Al3In5As8 (space group Pm), neutral point defect V_Al (site 3 of 3), 32-atom cell, from the pure elements by DFT-LDA => E_f 3.7 eV
AgScLa (space group P4/nmm) by DFT (r2SCAN) (remark: metallic, and in good metals electrons carry most of the heat) => K/G 3.29, longitudinal wave speed cL 3.65 km s⁻¹, shear sound velocity 1.70 km s⁻¹, average sound speed v_avg 1.91 km s⁻¹, Debye temperature (ΘD) 189 K, minimal lattice thermal conductivity (k_min) 0.43 W/m·K